Computed values

Calculations on ZnIn2F4 (space group P21/m) with r2SCAN+rVV10 yield an electrons per atom (filled shells, F 2p) of 5.6 and a band centre from the valence band top (filled shells, F 2p) of -6.21 eV. Calculations on Sr2ScRh4Sb3 (space group P-4m2, no. 115) with r²SCAN yield an electrons per atom (filled shells, Sc 3d) of 1.8, a band centre from the Fermi level (filled shells, Sc 3d) of -2.29 eV, an electrons per atom (filled shells, Rh 4d) of 8.6, a band centre from the Fermi level (filled shells, Rh 4d) of -2.52 eV, an electrons per atom (filled shells, Sb 5s) of 1.6 and a band centre from the Fermi level (filled shells, Sb 5s) of -10.21 eV. With r²SCAN, we obtain for Sr3Au4P2 (space group C2/m, no. 12) an electrons per atom (filled shells, Au 5d) of 9.8, a band centre from the Fermi level (filled shells, Au 5d) of -4.75 eV, an electrons per atom (filled shells, P 3p) of 4.4 and a band centre from the Fermi level (filled shells, P 3p) of -3.04 eV. With r²SCAN, we obtain for Y2RhGe (space group P21/m, no. 11) an electrons per atom (filled shells, Ge 4p) of 3.1 and a band centre from the Fermi level (filled shells, Ge 4p) of -2.32 eV.